| Compound | Symmetry | Theory | Result |
|---|---|---|---|
| SrMg2P2O8 | R-3 | DFT (PBEsol) | unit cell volume (hexagonal axes, 39 atoms) 437.2 Å³ |
| orthorhombic sodium barium bromide NaBaBr3 | Pnma, No. 62 | r2SCAN meta-GGA | unit cell volume 647.8 Å³; number of formula units Z 4 |